{"formula": "DySb (dysprosium antimonide)", "sg": "Pm-3m", "xc": "r2SCAN+rVV10", "volume of the conventional unit cell [Å³]": 53.42, "number of formula units Z": 1, "volume per atom [Å³]": 26.71}
{"formula": "GaS (gallium(II) sulfide)", "sg": "C2/m", "xc": "r2SCAN+rVV10", "volume of the conventional unit cell (8 atoms) [Å³]": 171.2, "volume per atom [Å³]": 21.40}